Simulation summary

Compound  Symmetry  Functional  Local spin moment on Cr [Bohr magnetons]
hexagonal CrH  P6₃/mmc  r²SCAN  2.35
CrOCl  Pmmn  r²SCAN+D3  2.44